First-principles data

* AlAg₂CsF₆ (#148): HSE06 calculated smallest direct gap 4.63 eV, calculated electronic band gap E_g with SOC included 4.52 eV, calculated smallest direct gap including spin–orbit coupling (SOC) 4.52 eV
* Mg₅La₄Ba (#123): r²SCAN saturation magnetization 0.004 T, DOS spin polarization at E_F 14 %
* SiSe2 (P21/c), Al on Si's site, site 4e at 0.36 0.2 0.36: r²SCAN+rVV10 with HSE06 band edges (remark: further charges may be stable) E(0/-) - E_VBM 0.88 eV, E_CBM - E(0/-) 2.37 eV
* Tl₃Th (#221): r²SCAN bulk modulus 66 GPa
* LiTeF₆ (#225), using the AgTeF₆ cell parameters: optB88-vdW electronic density of states near the Fermi level (within about 0.2 eV) 0.537 states/eV per atom
* Fe2Ti3Sn(PO4)6 (P1), 119Sn Mössbauer spectrum: r²SCAN chemical isomer shift of tin relative to SnO₂ or CaSnO₃ -0.22 mm/s, QS(Sn) -0.15 mm/s, electric field gradient V_zz at Sn 1.69 ×10²¹ V/m², Sn-site field-gradient asymmetry parameter 0.52
* PuCrO₆ (#5): r²SCAN+rVV10 shifted to the HSE06 gap static index of refraction (electronic only) 2.19, ion-clamped dielectric constant 4.80, refractive index at a wavelength of 589 nm 2.29, Δn (long-wavelength limit) 0.418, birefringence (λ = 589 nm) 0.514, Abbe no. 14
* LiAlCr4Te8 (F-43m): r²SCAN+SOC orbital moment per Al atom (M ∥ a) 0.003 μB, orbital moment per Cr atom (M ∥ a) 0.018 μB
* HfCa₆S₈ (#225): HSE06 calculated smallest direct gap 3.29 eV
* Zn₂GeSiN₄ (#121): HSE06 calculated VBM–CBM gap 3.23 eV
* Cu₂Hf (#139), spin-restricted: r²SCAN D_calc 11.40 g/cm³, atomization energy per atom 4.84 eV/atom, D(E_F) 0.468 per eV per atom
* MgCdTe2 (P3m1): GW (G0W0 from r²SCAN) calculated smallest direct gap 2.63 eV, quasi-particle pole strength at the valence band top 0.78, quasiparticle residue at the bottom of the conduction band 0.80, calculated electronic band gap E_g with SOC included 2.37 eV, calculated smallest direct gap including spin–orbit coupling (SOC) 2.37 eV
* Na₂NbO₆As (#15): r²SCAN shifted to the HSE06 gap static index of refraction (electronic only) 1.80, ion-clamped dielectric constant 3.23, refractive index at a wavelength of 589 nm 1.83, Δn (long-wavelength limit) 0.077, birefringence (λ = 589 nm) 0.086, Abbe no. 33
* SnAu₄Cu₄ (#87): r²SCAN plasma energy ħω_p 6.42 eV, square root of the mean-square Fermi velocity 8.83 ×10⁵ m/s, ρλ 11.4 ×10⁻¹⁶ Ω m², minimum plasma frequency 5.93 eV, plasma frequency along the direction where it is highest 7.29 eV, resistivity–mean free path product along the best axis 9.43 ×10⁻¹⁶ Ω m²
* (101̄0) Co₄MoNb surface (#164), t_film = 12.1 Å: HSE06 (remark: doubtful) work function Φ 4.23 eV
* NiBa₄ (#43): r²SCAN average volume per atom 52.4 Å3/atom